| Crystal | Symmetry | System | Functional | Result |
|---|---|---|---|---|
| Rb2NaCrF6 | Fm-3m | - | r2SCAN+U | entropy of lattice vibrations at 50 K 27 J/(mol K); entropy of lattice vibrations at 100 K 90 J/(mol K); entropy of lattice vibrations at 200 K 201 J/(mol K); entropy of lattice vibrations at 298 K 283 J/(mol K); entropy of lattice vibrations at 600 K 444 J/(mol K); entropy of lattice vibrations at 1000 K 569 J/(mol K) |
| MnPtGe | P-6m2 | - | r2SCAN | energy above hull (E_hull) 61 meV/atom; crystal binding energy relative to isolated atoms 4.71 eV per atom; density of states at the Fermi level 0.35 per eV per atom; bare electronic specific heat coefficient γ 2.46 mJ/(mol K²); density ρ 11.55 g/cm³; formation energy with SOC -0.429 eV per atom |
| GeP2S6 | #146 | - | a learned potential, harmonic, on a structure that the potential relaxed and DFT didn't | MLIP ratio of the top to the bottom of the first phonon gap (1 if gapless) 1.07; zero-point energy from a machine-learned potential 52.1 meV/atom; vibrational contribution to the entropy at T = 298 K (ML potential) 222.3 J/(mol K) |
| HfIrGa | #62 | - | r2SCAN | energy above hull (E_hull) 44 meV/atom; crystal binding energy relative to isolated atoms 6.32 eV per atom; density of states at the Fermi level 0.46 per eV per atom; bare electronic specific heat coefficient γ 3.30 mJ/(mol K²); density ρ 14.39 g/cm³; formation energy with SOC -0.880 eV per atom |
| IrSi3As3 | #8 | - | r2SCAN, quasi-harmonic to first order, at constant pressure, with the electrons' part, if any | r2SCAN-calculated heat capacity Cp at 300 K 151.9 J/(mol K) |
| melilite-type Pr2Be2GeO7 | - | - | r2SCAN | Cv(50 K) 25 J/(mol K); Cv(100 K) 77 J/(mol K); Cv(200 K) 158 J/(mol K); Cv(298 K) 209 J/(mol K); Cv(600 K) 269 J/(mol K); Cv(1000 K) 287 J/(mol K) |
| YRuGe | #139 | - | r2SCAN | energy above hull (E_hull) 0.0 meV/atom; crystal binding energy relative to isolated atoms 5.57 eV per atom; density of states at the Fermi level 0.38 per eV per atom; bare electronic specific heat coefficient γ 2.64 mJ/(mol K²); density ρ 7.34 g/cm³ |
| Fe2Pt5Al | #55 | - | r2SCAN | energy above hull (E_hull) 10 meV/atom; crystal binding energy relative to isolated atoms 5.70 eV per atom; density of states at the Fermi level 0.44 per eV per atom; bare electronic specific heat coefficient γ 8.24 mJ/(mol K²); density ρ 16.02 g/cm³; formation energy with SOC -0.507 eV per atom |
| RbGaCr2O8 | #12 | - | r2SCAN | Cv(50 K) 52 J/(mol K); Cv(100 K) 108 J/(mol K); Cv(200 K) 179 J/(mol K); Cv(298 K) 217 J/(mol K); Cv(600 K) 269 J/(mol K); Cv(1000 K) 287 J/(mol K) |
| cesium hexachlorocerate(IV) (Cs2CeCl6) | #164 | - | r2SCAN+rVV10 | Cv(50 K) 117.0 J/(mol K); Cv(100 K) 171.9 J/(mol K); Cv(200 K) 206.1 J/(mol K); Cv(298 K) 216.0 J/(mol K); Cv(600 K) 222.3 J/(mol K); Cv(1000 K) 224.1 J/(mol K) |
| Zr2Ni2Zn3 | #12 | - | r2SCAN | energy above hull (E_hull) 60 meV/atom; crystal binding energy relative to isolated atoms 3.94 eV per atom; density of states at the Fermi level 0.50 per eV per atom; bare electronic specific heat coefficient γ 8.26 mJ/(mol K²); density ρ 7.67 g/cm³ |
| Sc4IrAg | #216 | - | r2SCAN | energy above hull (E_hull) 27 meV/atom; crystal binding energy relative to isolated atoms 4.88 eV per atom; density of states at the Fermi level 0.95 per eV per atom; bare electronic specific heat coefficient γ 13.44 mJ/(mol K²); density ρ 6.39 g/cm³; formation energy with SOC -0.527 eV per atom |
| Mn2FeAlC | #123 | - | r2SCAN | energy above hull (E_hull) 38 meV/atom; crystal binding energy relative to isolated atoms 4.60 eV per atom; density of states at the Fermi level 0.32 per eV per atom; bare electronic specific heat coefficient γ 3.80 mJ/(mol K²); density ρ 5.69 g/cm³ |
| MgSbF5 | #14 | - | r2SCAN | Cv(50 K) 30.8 J/(mol K); Cv(100 K) 74.2 J/(mol K); Cv(200 K) 127.4 J/(mol K); Cv(298 K) 149.1 J/(mol K); Cv(600 K) 167.3 J/(mol K); Cv(1000 K) 172.2 J/(mol K) |
| Ca3NbO5 | #14 | - | PET-MAD, harmonic, at constant volume, on a structure that the potential relaxed and DFT didn't | constant-volume heat capacity CV at 298 K (MLIP, harmonic approximation) 181.8 J/(mol K) |
| Mg14CrSn | #38 | - | r2SCAN | energy above hull (E_hull) 61 meV/atom; crystal binding energy relative to isolated atoms 1.91 eV per atom; density of states at the Fermi level 0.39 per eV per atom; bare electronic specific heat coefficient γ 14.6 mJ/(mol K²); density ρ 2.41 g/cm³; formation energy with SOC 0.012 eV per atom |
| Y2Rh12Ge7 | #174 | - | r2SCAN | energy above hull (E_hull) 0.0 meV/atom; crystal binding energy relative to isolated atoms 5.55 eV per atom; density of states at the Fermi level 0.34 per eV per atom; bare electronic specific heat coefficient γ 16.6 mJ/(mol K²); density ρ 9.75 g/cm³ |
| BaScBi3 | #57 | - | r2SCAN+rVV10 | energy above hull (E_hull) 93 meV/atom; crystal binding energy relative to isolated atoms 3.56 eV per atom; density of states at the Fermi level 0.51 per eV per atom; bare electronic specific heat coefficient γ 6.05 mJ/(mol K²); density ρ 7.99 g/cm³; formation energy with SOC -0.745 eV per atom |
| Ir2GaAl | P4/mmm | - | PBEsol | lowest optical phonon frequency at Γ (imaginary shown as negative) 91.40 cm-1; average linear thermal expansion coefficient at 300 K 8.932 10⁻⁶/K; macroscopic Grüneisen parameter at 300 K 2.339; heat capacity at 300 K under constant pressure 94.88 J/(mol K); S(298.15 K) 127.40 J/(mol K) |
| MgPtAsO6 | #163 | - | r2SCAN | energy above hull (E_hull) 63 meV/atom; crystal binding energy relative to isolated atoms 4.43 eV per atom; density of states at the Fermi level 0.36 per eV per atom; bare electronic specific heat coefficient γ 7.56 mJ/(mol K²); density ρ 6.86 g/cm³; formation energy with SOC -1.410 eV per atom |
| ZrCuSn | #186 | - | r2SCAN | energy above hull (E_hull) 9 meV/atom; crystal binding energy relative to isolated atoms 4.71 eV per atom; density of states at the Fermi level 0.39 per eV per atom; bare electronic specific heat coefficient γ 2.76 mJ/(mol K²); density ρ 8.06 g/cm³; formation energy with SOC -0.424 eV per atom |
| RhAuCu4 | #47 | - | PBEsol+DMFT | coefficient of the T-linear term in the electronic heat capacity 13.590 mJ/(mol K²) |
| Sr3SnOS4 | Pca21 | - | PET-MAD, harmonic, on a structure that the potential relaxed and DFT didn't | MLIP ratio of the top to the bottom of the first phonon gap (1 if gapless) 1.14; zero-point energy from a machine-learned potential 36.0 meV/atom; vibrational contribution to the entropy at T = 298 K (ML potential) 290.7 J/(mol K) |
| TaRhCoPt | Pmmm | -0.5% uniaxial strain along [001] | PBEsol+DMFT | coefficient of the T-linear term in the electronic heat capacity 12.804 mJ/(mol K²) |